{"compound": "Al₂CaSi₂", "space_group": "P3̄m1", "system": "in the unit cell of SrAl₂Si₂", "method": "PBEsol", "remark": "doubtful", "Drude plasma energy (in the basal plane) [eV]": 1.981}